First-principles data

formula, symmetry, method, result
CsV3O8, P21/m, "r2SCAN+rVV10, harmonic", "maximum phonon frequency (r2SCAN) 1067 1/cm; vibrational entropy S_vib at 298 K (r2SCAN) 245 J/(mol K); largest imaginary phonon frequency (r2SCAN, given as negative, 0 if none) 0 1/cm; harmonic volumetric heat capacity at 298 K (dispersion-corrected r2SCAN) 2.122 MJ/(m³·K)"
CuAu-ordered Ga2SbAs, -, "r2SCAN+rVV10, harmonic", "maximum phonon frequency (r2SCAN) 260 1/cm; vibrational entropy S_vib at 298 K (r2SCAN) 140.8 J/(mol K); largest imaginary phonon frequency (r2SCAN, given as negative, 0 if none) 0 1/cm; single-axis r.m.s. atomic displacement √⟨u²⟩ of Sb at T = 0 K (r2SCAN meta-GGA) 0.0375 angstrom; mean vibration frequency of antimony atoms with the r²SCAN meta-GGA 138 1/cm; r²SCAN average force constant of antimony 173 N/m"
ZnAl2Te4, I-4, "r2SCAN+rVV10, harmonic", "maximum phonon frequency (r2SCAN) 344 1/cm; vibrational entropy S_vib at 298 K (r2SCAN) 264.6 J/(mol K); largest imaginary phonon frequency (r2SCAN, given as negative, 0 if none) 0 1/cm; single-axis r.m.s. atomic displacement √⟨u²⟩ of Te at T = 0 K (r2SCAN meta-GGA) 0.0407 angstrom; mean vibration frequency of tellurium atoms with the r²SCAN meta-GGA 106 1/cm; r²SCAN average force constant of tellurium 114 N/m"
Sc5GeTe5, C2/m, "r2SCAN+rVV10, harmonic", "maximum phonon frequency (r2SCAN) 257 1/cm; vibrational entropy S_vib at 298 K (r2SCAN) 404 J/(mol K); largest imaginary phonon frequency (r2SCAN, given as negative, 0 if none) 0 1/cm; single-axis r.m.s. atomic displacement √⟨u²⟩ of Te at T = 0 K (r2SCAN meta-GGA) 0.0384 angstrom; mean vibration frequency of tellurium atoms with the r²SCAN meta-GGA 108 1/cm; r²SCAN average force constant of tellurium 104 N/m"
ilmenite-type CuVO3, R-3, "r2SCAN+rVV10, harmonic", "maximum phonon frequency (r2SCAN) 735 1/cm; vibrational entropy S_vib at 298 K (r2SCAN) 96.0 J/(mol K); largest imaginary phonon frequency (r2SCAN, given as negative, 0 if none) 0 1/cm; harmonic volumetric heat capacity at 298 K (dispersion-corrected r2SCAN) 3.249 MJ/(m³·K)"
Y5SbTe4, I4/mmm, "r2SCAN+rVV10, harmonic", "maximum phonon frequency (r2SCAN) 200 1/cm; vibrational entropy S_vib at 298 K (r2SCAN) 423 J/(mol K); largest imaginary phonon frequency (r2SCAN, given as negative, 0 if none) 0 1/cm; single-axis r.m.s. atomic displacement √⟨u²⟩ of Te at T = 0 K (r2SCAN meta-GGA) 0.0392 angstrom; mean vibration frequency of tellurium atoms with the r²SCAN meta-GGA 108 1/cm; r²SCAN average force constant of tellurium 102 N/m"
CsAgSe, P4/nmm, "r2SCAN+rVV10, harmonic", "maximum phonon frequency (r2SCAN) 149 1/cm; vibrational entropy S_vib at 298 K (r2SCAN) 156.9 J/(mol K); largest imaginary phonon frequency (r2SCAN, given as negative, 0 if none) 0 1/cm; single-axis r.m.s. atomic displacement √⟨u²⟩ of Ag at T = 0 K (r2SCAN meta-GGA) 0.0572 angstrom; mean vibration frequency of silver atoms with the r²SCAN meta-GGA 61 1/cm; force constant averaged over Ag atoms (DFT, r2SCAN with dispersion) 29 N/m"
sulvanite-type Cu3NbTe4, -, "r2SCAN+rVV10, harmonic", "maximum phonon frequency (r2SCAN) 269 1/cm; vibrational entropy S_vib at 298 K (r2SCAN) 311.2 J/(mol K); largest imaginary phonon frequency (r2SCAN, given as negative, 0 if none) 0 1/cm; single-axis r.m.s. atomic displacement √⟨u²⟩ of Te at T = 0 K (r2SCAN meta-GGA) 0.0385 angstrom; mean vibration frequency of tellurium atoms with the r²SCAN meta-GGA 121 1/cm; r²SCAN average force constant of tellurium 138 N/m"
defect chalcopyrite ZnGa2Te4, -, "r2SCAN+rVV10, harmonic", "maximum phonon frequency (r2SCAN) 226 1/cm; vibrational entropy S_vib at 298 K (r2SCAN) 287.7 J/(mol K); largest imaginary phonon frequency (r2SCAN, given as negative, 0 if none) 0 1/cm; single-axis r.m.s. atomic displacement √⟨u²⟩ of Te at T = 0 K (r2SCAN meta-GGA) 0.0403 angstrom; mean vibration frequency of tellurium atoms with the r²SCAN meta-GGA 109 1/cm; r²SCAN average force constant of tellurium 113 N/m"
InGaTe, P3m1, "r2SCAN+rVV10, harmonic", "maximum phonon frequency (r2SCAN) 141 1/cm; vibrational entropy S_vib at 298 K (r2SCAN) 147.9 J/(mol K); largest imaginary phonon frequency (r2SCAN, given as negative, 0 if none) 0 1/cm; single-axis r.m.s. atomic displacement √⟨u²⟩ of Te at T = 0 K (r2SCAN meta-GGA) 0.042 angstrom; mean vibration frequency of tellurium atoms with the r²SCAN meta-GGA 85 1/cm; r²SCAN average force constant of tellurium 59 N/m"
MgCd3Te4, P-43m, "r2SCAN+rVV10, harmonic", "maximum phonon frequency (r2SCAN) 262 1/cm; vibrational entropy S_vib at 298 K (r2SCAN) 360.8 J/(mol K); largest imaginary phonon frequency (r2SCAN, given as negative, 0 if none) 0 1/cm; single-axis r.m.s. atomic displacement √⟨u²⟩ of Te at T = 0 K (r2SCAN meta-GGA) 0.0433 angstrom; mean vibration frequency of tellurium atoms with the r²SCAN meta-GGA 104 1/cm; r²SCAN average force constant of tellurium 102 N/m"
TaNbSe, P4/nmm, "r2SCAN+rVV10, harmonic", "maximum phonon frequency (r2SCAN) 247 1/cm; vibrational entropy S_vib at 298 K (r2SCAN) 100.8 J/(mol K); r2SCAN+vdW most imaginary phonon frequency (negative, or 0 if there are no imaginary modes) 0 1/cm"
Ag4CuI5, P-1, "r2SCAN+rVV10, harmonic", "maximum phonon frequency (r2SCAN) 145 1/cm; vibrational entropy S_vib at 298 K (r2SCAN) 536 J/(mol K); largest imaginary phonon frequency (r2SCAN, given as negative, 0 if none) 0 1/cm; single-axis r.m.s. atomic displacement √⟨u²⟩ of Ag at T = 0 K (r2SCAN meta-GGA) 0.0572 angstrom; mean vibration frequency of silver atoms with the r²SCAN meta-GGA 71 1/cm; r²SCAN average force constant of silver 41 N/m"
MgZn2Te3, Cc, "r2SCAN+rVV10, harmonic", "maximum phonon frequency (r2SCAN) 276 1/cm; vibrational entropy S_vib at 298 K (r2SCAN) 239.4 J/(mol K); largest imaginary phonon frequency (r2SCAN, given as negative, 0 if none) 0 1/cm; single-axis r.m.s. atomic displacement √⟨u²⟩ of Te at T = 0 K (r2SCAN meta-GGA) 0.041 angstrom; mean vibration frequency of tellurium atoms with the r²SCAN meta-GGA 109 1/cm; r²SCAN average force constant of tellurium 114 N/m"
Ag3AsSe4, Pmn21, "r2SCAN+rVV10, harmonic", "maximum phonon frequency (r2SCAN) 283 1/cm; vibrational entropy S_vib at 298 K (r2SCAN) 358.4 J/(mol K); largest imaginary phonon frequency (r2SCAN, given as negative, 0 if none) 0 1/cm; mean vibration frequency of silver atoms with the r²SCAN meta-GGA 75 1/cm; force constant averaged over Ag atoms (DFT, r2SCAN with dispersion) 51 N/m"
Th3Sb2As2, I2_13, "r2SCAN+rVV10, harmonic", "maximum phonon frequency (r2SCAN) 175 1/cm; vibrational entropy S_vib at 298 K (r2SCAN) 290.5 J/(mol K); largest imaginary phonon frequency (r2SCAN, given as negative, 0 if none) 0 1/cm; single-axis r.m.s. atomic displacement √⟨u²⟩ of Sb at T = 0 K (r2SCAN meta-GGA) 0.0349 angstrom; mean vibration frequency of antimony atoms with the r²SCAN meta-GGA 128 1/cm; r²SCAN average force constant of antimony 126 N/m"
RuTeSe, P2_13, "r2SCAN+rVV10, harmonic", "maximum phonon frequency (r2SCAN) 284 1/cm; vibrational entropy S_vib at 298 K (r2SCAN) 89.1 J/(mol K); largest imaginary phonon frequency (r2SCAN, given as negative, 0 if none) 0 1/cm; single-axis r.m.s. atomic displacement √⟨u²⟩ of Te at T = 0 K (r2SCAN meta-GGA) 0.0302 angstrom; mean vibration frequency of tellurium atoms with the r²SCAN meta-GGA 165 1/cm; r²SCAN average force constant of tellurium 224 N/m"
Na2PtTe2, Cmc21, "r2SCAN+rVV10, harmonic", "maximum phonon frequency (r2SCAN) 216 1/cm; vibrational entropy S_vib at 298 K (r2SCAN) 214.0 J/(mol K); largest imaginary phonon frequency (r2SCAN, given as negative, 0 if none) 0 1/cm; single-axis r.m.s. atomic displacement √⟨u²⟩ of Te at T = 0 K (r2SCAN meta-GGA) 0.0413 angstrom; mean vibration frequency of tellurium atoms with the r²SCAN meta-GGA 111 1/cm; r²SCAN average force constant of tellurium 112 N/m"
Os4Te3Se5, Pm, "r2SCAN+rVV10, harmonic", "maximum phonon frequency (r2SCAN) 278 1/cm; vibrational entropy S_vib at 298 K (r2SCAN) 367 J/(mol K); largest imaginary phonon frequency (r2SCAN, given as negative, 0 if none) 0 1/cm; single-axis r.m.s. atomic displacement √⟨u²⟩ of Te at T = 0 K (r2SCAN meta-GGA) 0.0293 angstrom; mean vibration frequency of tellurium atoms with the r²SCAN meta-GGA 178 1/cm; r²SCAN average force constant of tellurium 261 N/m"
Tb5Te7, C2/m, "r2SCAN+rVV10, harmonic", "maximum phonon frequency (r2SCAN) 171 1/cm; vibrational entropy S_vib at 298 K (r2SCAN) 554 J/(mol K); largest imaginary phonon frequency (r2SCAN, given as negative, 0 if none) 0 1/cm; single-axis r.m.s. atomic displacement √⟨u²⟩ of Te at T = 0 K (r2SCAN meta-GGA) 0.04 angstrom; mean vibration frequency of tellurium atoms with the r²SCAN meta-GGA 104 1/cm; r²SCAN average force constant of tellurium 92 N/m"
olivine-type Ca2GeS4, -, "r2SCAN+rVV10, harmonic", "maximum phonon frequency (r2SCAN) 439 1/cm; vibrational entropy S_vib at 298 K (r2SCAN) 202.3 J/(mol K); largest imaginary phonon frequency (r2SCAN, given as negative, 0 if none) 0 1/cm; single-axis r.m.s. atomic displacement √⟨u²⟩ of Ge at T = 0 K (r2SCAN meta-GGA) 0.0424 angstrom; mean vibration frequency of germanium atoms with the r²SCAN meta-GGA 212 1/cm; r²SCAN average force constant of germanium 268 N/m"
PtIrTe3, R-3m, "r2SCAN+rVV10, harmonic", "maximum phonon frequency (r2SCAN) 182 1/cm; vibrational entropy S_vib at 298 K (r2SCAN) 199.0 J/(mol K); largest imaginary phonon frequency (r2SCAN, given as negative, 0 if none) 0 1/cm; single-axis r.m.s. atomic displacement √⟨u²⟩ of Te at T = 0 K (r2SCAN meta-GGA) 0.0347 angstrom; mean vibration frequency of tellurium atoms with the r²SCAN meta-GGA 127 1/cm; r²SCAN average force constant of tellurium 133 N/m"
Zr5Sb3As, P6_3/mcm, "r2SCAN+rVV10, harmonic", "maximum phonon frequency (r2SCAN) 270 1/cm; vibrational entropy S_vib at 298 K (r2SCAN) 315.0 J/(mol K); largest imaginary phonon frequency (r2SCAN, given as negative, 0 if none) 0 1/cm; single-axis r.m.s. atomic displacement √⟨u²⟩ of Sb at T = 0 K (r2SCAN meta-GGA) 0.034 angstrom; mean vibration frequency of antimony atoms with the r²SCAN meta-GGA 137 1/cm; r²SCAN average force constant of antimony 148 N/m"
MgZnSe2, Pmn2_1, "r2SCAN+rVV10, harmonic", "maximum phonon frequency (r2SCAN) 331 1/cm; vibrational entropy S_vib at 298 K (r2SCAN) 136.8 J/(mol K); largest imaginary phonon frequency (r2SCAN, given as negative, 0 if none) 0 1/cm; 1D u_rms(Zn) at 0 K (r2SCAN+rVV10) 0.04929 angstrom; mean vibration frequency of zinc atoms with the r²SCAN meta-GGA 144 1/cm; r²SCAN average force constant of zinc 97 N/m"